{"formula": "Co₃Si", "sg": "Pnma, #62", "xc": "DFT (r2SCAN)", "EFG V_zz (Si) [×10²¹ V/m²]": 1.90, "asymmetry parameter η of the Si EFG tensor": 0.22}